trigonal LaAlN2 [P3121, no. 152] by DD-RSH-CAM with spin-orbit coupling → offset of the lowest direct gap above the band gap calculated with DD-RSH-CAM 0.32 eV
Lu2ZrO5 [Cmcm] by DD-RSH-CAM with spin-orbit coupling → offset of the lowest direct gap above the band gap calculated with DD-RSH-CAM 0.13 eV
AgMg2AlS4 [I-42m] by DD-RSH-CAM with spin-orbit coupling → offset of the lowest direct gap above the band gap calculated with DD-RSH-CAM 0.20 eV